DFT results

a-Sr0.5Al0.29Si0.21O1.355
functional: a learned potential
density: 3.670 g/cm³
number density: 65.69 atoms/nm³
mean coordination of the cations: 5.366

UVC2 (Pnma)
functional: r2SCAN+rVV10
density: 11.01 g/cm³
energy above competing phases: -38 meV/atom
cohesive energy: 7.08 eV/atom
states at Fermi level: 0.78 per eV per atom

Pd5Ga2Ge (Pbam)
functional: r²SCAN
density: 10.42 g/cm³
energy above competing phases: 44 meV/atom
cohesive energy: 4.31 eV/atom
states at Fermi level: 0.38 per eV per atom

CdCN2 (R-3m)
functional: r²SCAN
density: 7.231 g/cm³
mean distance to the nearest neighbour: 1.954 Å
lattice constant a: 2.692 Å
lattice constant c: 16.73 Å
mean distance from the C site to its 6 nearest neighbours: 1.784 Å

TaIrO4 (Pmn21)
functional: r²SCAN
density: 10.59 g/cm³
mean distance to the nearest neighbour: 1.962 Å
lattice constant a: 3.131 Å
lattice constant b: 9.451 Å
lattice constant c: 4.633 Å
mean distance from the Ir site to its 6 nearest neighbours: 2.047 Å

YMg3N3 (Pnma)
functional: r²SCAN
density: 3.62 g/cm³
energy above competing phases: 178 meV/atom
cohesive energy: 4.41 eV/atom

LaCu5Si (Cm), no spin
functional: r²SCAN
density: 7.36 g/cm³
cohesive energy: 4.27 eV/atom
states at Fermi level: 0.339 per eV per atom

ScGaWO6 (P-31c)
functional: HSE06
density: 6.748 g/cm³
mean distance to the nearest neighbour: 1.943 Å
lattice constant a: 5.099 Å
lattice constant c: 8.621 Å
mean distance from the Ga site to its 6 nearest neighbours: 2.032 Å